Simulation summary

Formula & Space group & Case & Method & Remark & Result \\
\hline
Ca$_{3}$Pd$_{12}$Bi & No. 123 & - & r2SCAN meta-GGA & - & unscreened intraband plasma energy 3.19 eV; smallest principal value of unscreened ħω_p 2.93 eV; lowest plasmon energy ħω_pl 8.70 eV; Q$_{LSP}$ (−ε′/ε″) at 633 nm 0.08; absorptance averaged over the solar spectrum in the opaque limit 43 %; daylight transmittance of a 10 nm film 24 % \\
LaDyTi$_{2}$O$_{5}$S$_{2}$ & No. 65 & - & r2SCAN meta-GGA & 4f moments left out & total magnetic moment per atom 0.0 Bohr magnetons per atom \\
Bi$_{3}$S$_{4}$ & No. 166 & 2D form, layer count 1 & rVV10 & - & energy of cleavage 0.4 J m⁻² \\
Na$_{4}$Ce$_{3}$YS$_{8}$ & No. 166 & - & r2SCAN meta-GGA & - & density of states effective mass for electrons 0.77 m0; conduction band effective density of states N$_{c}$ at 300 K 1.7e+19 cm^-3; spacing of the two lowest conduction bands in the spin channel of the CBM 0.02 eV; energy of the opposite-spin conduction band minimum above the CBM 0.14 eV; m*$_{DOS}$,h 23 m0; N$_{V}$ (300 K) 2.8e+21 cm^-3 \\
LaCuZn$_{3}$ & No. 63 & - & r2SCAN meta-GGA & - & La 5d partial density of states at the Fermi level per eV per La atom 1.47; La 4f partial density of states at the Fermi level per eV per La atom 0.12; Cu 3d partial density of states at the Fermi level per eV per Cu atom 0.093; Zn 3d partial density of states at the Fermi level per eV per Zn atom 0.010 \\
ZrNbPd$_{14}$ & No. 123 & - & r2SCAN meta-GGA & - & width of the hyperbolic frequency range 0.00 eV; avg. Im ε$_{inter}$ for λ from 800 to 2500 nm 39 \\
Cs$_{2}$TlTcCl$_{6}$ & No. 225 & - & r2SCAN+rVV10 & - & distance to the convex hull 75 meV/atom; E$_{coh}$ 3.46 eV per atom; density ρ 4.20 g/cc; formation enthalpy with spin-orbit coupling -1.597 eV per atom \\
La$_{3}$MnSb & No. 99 & - & optB88-vdW & - & calculated electronic band gap 0.0 eV \\
wolframite-type MnMoO4 & P2/c & - & HSE06 hybrid DFT & - & calculated electronic band gap 2.2 eV \\
K$_{3}$SbSe$_{3}$ & No. 198 & - & r2SCAN+rVV10 & - & number of 3p electrons per potassium atom in filled states 6.0; band center ε_3p − E$_{VBM}$ of occupied K states -13.12 eV; number of 5s electrons per antimony atom in filled states 1.7; band center ε_5s − E$_{VBM}$ of occupied Sb states -8.26 eV; number of 5p electrons per antimony atom in filled states 2.7; number of 4p electrons per selenium atom in filled states 5.0 \\
In2Ga2Sb3As & P3m1 & - & PET-MAD-S 1.6 (machine-learned potential) & without LO-TO splitting & highest Γ-point phonon frequency 222 1/cm \\
BaCu$_{3}$Rh$_{4}$O$_{12}$ & No. 204 & - & r2SCAN+U & - & Ba 5d partial density of states at the Fermi level per eV per Ba atom 0.059; Cu 3d partial density of states at the Fermi level per eV per Cu atom 0.051; Rh 4d partial density of states at the Fermi level per eV per Rh atom 0.74; O 2p partial density of states at the Fermi level per eV per O atom 0.27 \\
Mn$_{2}$P$_{5}$O$_{16}$ & No. 13 & - & r2SCAN+U & - & bulk modulus divided by modulus of rigidity 1.27; speed of longitudinal sound waves 5.97 km/s; transverse wave speed c$_{T}$ 3.70 km/s; Debye sound velocity v$_{D}$ 4.08 km/s; T$_{D}$ 513 K; minimum lattice thermal conductivity 1.3 W m-1 K-1 \\
ScHf$_{2}$Te$_{4}$ & No. 12 & - & r2SCAN+rVV10 & - & mean Bader charge on scandium atoms 1.55 e; mean Bader charge on hafnium atoms 1.51 e; mean Bader charge on tellurium atoms -1.14 e \\
CoCl$_{2}$·6H$_{2}$O & No. 12 & - & r2SCAN+U+rVV10 & - & total magnetic moment per atom 0.0 Bohr magnetons per atom \\
YOCl & No. 166 & evaluated at temperature T = 600 K & r2SCAN+rVV10 & - & lattice thermal conductivity κ$_{L}$ of an individual 100 nm crystallite along the a axis 6.7 W m-1 K-1; b-axis κ$_{ph}$ within one 100 nm crystallite 6.7 W m-1 K-1; grain-interior phonon thermal conductivity parallel to c at 100 nm grain size 0.58 W m-1 K-1 \\
3R-TaS$_{2}$ & No. 160 & (0001) in-plane biaxial strain of +2% & HSEsol & - & calculated electronic band gap 0.0 eV \\
Si$_{2}$(CN$_{2}$)N$_{2}$ & No. 41 & B substituting for Si, at the chemical potentials of the host's decomposition phases & r2SCAN with HSE06 band edges & further charges may be stable & E$_{form}$ at the VBM (q = 0) 2.29 eV; E$_{form}$ at the VBM (q = -1) 4.07 eV \\
Ca$_{3}$HfTiO$_{7}$ & No. 107 & at 4 gigapascals & LAK & - & electron effective mass 0.73 m0 \\
Ga$_{2}$O$_{3}$-doped ZnO glass (13.6 mol% Ga$_{2}$O$_{3}$) & - & - & r2SCAN+rVV10 & a learned potential made the glass & harmonic specific heat at 500 K 0.570 kJ/(kg K); harmonic specific heat at 600 K 0.586 kJ/(kg K) \\
SnV4CGe4 & I-4m2 & - & DFT (PBEsol) & - & average DOS within approximately ±0.2 eV of the Fermi level 0.861 states/eV per atom; spin polarization near E$_{F}$ 39.49 %; highest spin moment of any atom 1.334 μB \\
MnIrCoGe & No. 216 & at 6 gigapascals & PET-OMat-S (machine-learned potential) & - & lowest zone-center optical phonon frequency (negative if imaginary) 174.3 1/cm \\
PrAuSn & No. 194 & - & r2SCAN meta-GGA & - & mean Bader charge on praseodymium atoms 1.61 e; mean Bader charge on gold atoms -1.18 e; mean Bader charge on tin atoms -0.43 e \\
K2Te3 & Pnma & - & r2SCAN+rVV10 & - & hole effective mass along a 1.0 m0; m$_{h}$* along c 1.1 m0; hole effective mass along the b axis 4.4 m0 \\
Na$_{6}$O(SO$_{4}$)$_{2}$ & No. 225 & - & HSE06 hybrid DFT & - & calculated electronic band gap 4.7 eV \\
LiSn$_{2}$As$_{2}$ & No. 166 & - & vdW-DF3-opt2 & - & ΔH$_{f}$ -0.3 eV per atom \\
Cu4SnS4 & Pnma & - & r2SCAN meta-GGA & - & mean Bader charge on copper atoms 0.52 e; mean Bader charge on tin atoms 1.46 e; mean Bader charge on sulfur atoms -0.88 e \\
Ho$_{2}$Ni$_{12}$P$_{7}$ & No. 174 & - & r2SCAN meta-GGA & - & width of the hyperbolic frequency range 0.00 eV; avg. Im ε$_{inter}$ for λ from 800 to 2500 nm 41 \\
CaMg$_{14}$Ti & No. 187 & - & r2SCAN meta-GGA & - & normalized volume derivative of the magnetic moment, (V/M)(dM/dV) 0.62; K 38.6 GPa \\
Ag$_{6}$Zn$_{12}$Al & No. 148 & - & r2SCAN meta-GGA & - & unscreened intraband plasma energy 4.49 eV; smallest principal value of unscreened ħω_p 4.42 eV; lowest plasmon energy ħω_pl 10.69 eV; Q$_{LSP}$ (−ε′/ε″) at 633 nm 0.80; absorptance averaged over the solar spectrum in the opaque limit 25 %; daylight transmittance of a 10 nm film 14 % \\
Ce$_{2}$CoSe$_{4}$ & No. 4 & - & HSE06 hybrid DFT & - & calculated electronic band gap 2.2 eV \\
BaPt$_{2}$O$_{6}$ & No. 162 & - & r2SCAN meta-GGA & - & total magnetic moment per atom 0.0 Bohr magnetons per atom \\